Calculated properties

* Mg₃TeO₆ [R3, no. 146]: r2SCAN unit cell volume (hexagonal axes) 315.3 Å³, number of formula units Z 3, volume per atom 10.51 Å³
* Zn₃SeS₂ [Cc, no. 9]: r2SCAN unit cell volume (Z = 4) 493.9 Å³
* Sn₈PdSr₂ [P4/mmm, no. 123]: r2SCAN unit cell volume 295.9 Å³, number of formula units Z 1
* Ag₂LiF₆ [P321, no. 150]: PBEsol unit cell volume 119.1 Å³, number of atoms in the cell 9
* Al₃Cu₂Ru [P3̄m1, no. 164]: mBEEF unit cell volume (Z = 1) 77.47 Å³
* CoPtO₂ delafossite: PBEsol unit cell volume (hexagonal axes, 12 atoms) 121.1 Å³, volume per atom 10.09 Å³
* wurtzite GaP [P63mc]: PBEsol unit cell volume (4 atoms) 80.39 Å³
* SrBa₂F₆ [Immm, no. 71]: SevenNet-0 (machine-learned potential) unit cell volume (Z = 2) 349.7 Å³, volume per atom 19.43 Å³